Simulation summary

According to r²SCAN, LaRuCuGa$_{2}$ in P4/nmm has a plasma energy of 4.24 eV, an RMS Fermi velocity of 4.72 ×10⁵ m/s, a product of electrical resistivity ρ and carrier mean free path λ of 14.3 ×10⁻¹⁶ Ω m², a plasma frequency along the direction where it is lowest of 3.56 eV, an ω$_{p}$,max of 4.54 eV and a figure of merit ρλ along the optimal transport axis of 12.4 ×10⁻¹⁶ Ω m².